DFT results

Compound & Symmetry & Theory & Surface ionisation energy by HSE06 [eV] & Surface electron affinity by HSE06 at the most stable face [eV] \\
\hline
Nb$_{2}$O$_{11}$S$_{2}$ (0001) & R32 & HSE06, with the vacuum from r2SCAN+rVV10 & 10.59 & 6.83 \\